1. Zr6C2N, (101) surface slab, t_film ≈ 10 Å, surface ∥ parent {301}_tet: DFT-PBEsol D(E) averaged from about 0.2 eV below to about 0.2 eV above E_F 0.761 states/eV per atom
2. InSnTe3 [P-31m]: optPBE-vdW D(E) averaged from about 0.2 eV below to about 0.2 eV above E_F 0.112 states/eV per atom
3. (001) MnCo4Ge6 surface [I-42m, No. 121], 12.8 Å thin film: HISS D(E) averaged from about 0.2 eV below to about 0.2 eV above E_F 0.199 states/eV per atom, DOS spin polarization near E_F 25.26 %, largest on-site spin moment 4.586 μ_B
4. Y4SnSbS2 [P2/m, No. 10], -1.6% biaxial strain parallel to (010): r²SCAN+SOC D(E) averaged from about 0.2 eV below to about 0.2 eV above E_F 0.280 states/eV per atom
5. Ni2SnTe2 [P63/mmc, No. 194]: HSE06+D3(BJ) D(E) averaged from about 0.2 eV below to about 0.2 eV above E_F 0.459 states/eV per atom
6. LuGeBi [Cmcm, No. 63], at the lattice parameters of YGeBi: DFT (r2SCAN) D(E) averaged from about 0.2 eV below to about 0.2 eV above E_F 0.333 states/eV per atom
7. YRh3P [I4mm, No. 107]: hybrid DFT (HSE06) D(E) averaged from about 0.2 eV below to about 0.2 eV above E_F 0.353 states/eV per atom, G_Hill 45.12 GPa, Young's modulus (Voigt–Reuss–Hill average) 124.8 GPa, c11 229.3 GPa, c12 121.9 GPa, c13 172.6 GPa
8. Hf2MnRh [P4/mmm]: MN15-L D(E) averaged from about 0.2 eV below to about 0.2 eV above E_F 0.255 states/eV per atom, average band velocity magnitude at E_F 4.318 10⁵ m/s
9. CdSnZn2Te4 [C2/m, No. 12], +3% biaxial strain parallel to (010): AM05 D(E) averaged from about 0.2 eV below to about 0.2 eV above E_F 0.193 states/eV per atom
10. V5Pt [Cmmm, No. 65]: BEEF-vdW D(E) averaged from about 0.2 eV below to about 0.2 eV above E_F 0.886 states/eV per atom
11. V2Mo2C3 [C2/m], (001) surface, 15.2 Å film: DFT-PBEsol D(E) averaged from about 0.2 eV below to about 0.2 eV above E_F 0.591 states/eV per atom
12. TiAu4 [I4/m]: MS-B86bl D(E) averaged from about 0.2 eV below to about 0.2 eV above E_F 0.605 states/eV per atom